Crystal & Space group & System & Theory & Remark & Result \\
\hline
rhombohedral ordered FrMg$_{0.5}$Zn$_{1.5}$F$_6$ & R-3m & - & r2SCAN & - & Zn atomic magnetic moment μ(Zn) 0.23 μB \\
monoclinic Cs$_2$Pr$_2$ZrSe$_6$ & C2/m & - & r2SCAN+rVV10 & - & number of electrons in occupied 5p states per Cs atom 6.0; occupied Cs 5p band centre relative to the VBM -8.12 eV; number of electrons in occupied 5d states per Pr atom 1.8; number of electrons in occupied 4d states per Zr atom 2.5; number of electrons in occupied 4p states per Se atom 4.8; occupied Se 4p band centre relative to the VBM -1.56 eV \\
cubic HgFe$_2$O$_4$ (mercury ferrite) & Fd-3m & - & HSE06 & - & calculated E$_g$ (direct) 2.44 eV; calculated electronic band gap E$_g$ with SOC included 2.43 eV \\
MgPdPt2O6 & Cmmm & F on O's site, site 4j at 0 0.15 0.5, in equilibrium with the phases into which the crystal would decompose & r2SCAN with HSE06 band edges & further charges may be stable & defect formation energy of the +1 charge state for E$_F$ at the valence band edge 0.86 eV; defect formation energy of the 0 charge state for E$_F$ at the valence band edge 2.23 eV \\
tetragonal La$_2$AsBi & P4/mmm & - & PBEsol & - & formation energy -1.23 eV atom⁻¹ \\
K2Na3P3O10 & C2/c & - & r2SCAN & - & stiffness matrix element C$_{46}$ -1.6 GPa \\
tetragonal Y$_2$RuAl & P4/mmm & - & r2SCAN & - & CIELAB lightness 76; CIE 1976 a* coordinate 3; yellowness (b*) 0.00; colour coordinate C* (CIELAB) 3 \\
triclinic KNa$_2$FeH$_6$ & P-1 & - & r2SCAN shifted to the HSE06 gap & - & RI (long-wavelength limit) 1.71; ε$_{inf}$ 2.93; RI at 589 nm 1.74; double refraction at long wavelengths 0.015; Δn at 589 nm 0.016; V-number 30 \\
orthorhombic Sr$_5$Cd$_2$Sb$_5$F & Cmcm & (010)-oriented surface, terminated by Sr over 2 Cd, 2 Sb, F, Sb, 2 Sr, 2 Sr, Sb, F, 2 Sb, 2 Cd, Sr and Sr & r2SCAN+rVV10 & - & WF 3.69 eV \\
monoclinic YWN$_3$ & C2/m & (010)-oriented surface, 3.6 Å thick layer & MS-PBEl & - & CBM depth below vacuum 4.00 eV \\
triclinic C$_{12}$H$_{14}$N$_2$O & P-1 & - & r2SCAN+rVV10 & - & ΔE$_{hull}$ 160 meV per atom; cohesive energy 4.87 eV atom⁻¹; ρ 1.35 g cm⁻³ \\
cubic NaBaScWO$_6$ & F-43m & - & MACE-MPA-0 (machine-learned potential) & - & longitudinal wave velocity of the polycrystalline aggregate 6.384 km s⁻¹; transverse acoustic velocity v$_T$ in polycrystalline form 3.586 km s⁻¹; Θ$_D$ (elastic) 497.4 K \\